GGA-PBEsol predicts that MnCo4Ga3 [P4/mmm] (remark: doubtful; another spin order may be lower) has a net moment of 4.53 μB per formula unit.
PBEsol+SOC predicts that CrNi5 [P4/mmm] (remark: another spin order may be lower) has a net magnetic moment per formula unit of 1.96 μB.
BEEF-vdW gives MnFe9CoPt [P4mm] (remark: another spin order may be lower) a total spin moment of 28.62 μB per formula unit.
r²SCAN predicts that TiPt8 [I4/mmm] has a magnetic moment per formula unit of 0.00 μB.
GGA-PBEsol gives Nb3Co3Ge2Si [P-62m] (remark: doubtful; another spin order may be lower) a net moment of 1.4 μB per formula unit.
GGA-PBE gives Fe3CoPt4Ag4 [Pmm2] (remark: another spin order may be lower) a magnetic moment per formula unit of 12.73 μB.
LDA gives SrCrO2 [P4/mmm] (remark: not the ground state) a total spin moment per formula unit of 2.59 μB.
r2SCAN+U+rVV10 predicts that Ti2NbCl6 [P-31m] (remark: the magnetic order is undecided) has a magnetic moment of 1.00 μB per formula unit.
r²SCAN predicts that Zr6TcSb2 [P-62m] has a magnetic moment of 0.53 μB per formula unit.
r2SCAN+rVV10 predicts that VTeOF7 [Cm] has a net magnetic moment of 0.00 μB/formula unit.
r2SCAN+rVV10 predicts that ZnGe2Sb2 [C2/m] has a total magnetic moment of 0.00 μB per formula unit.
r²SCAN gives La6Pb3N2 [I4/mmm] a magnetic moment of 0.00 μB/formula unit.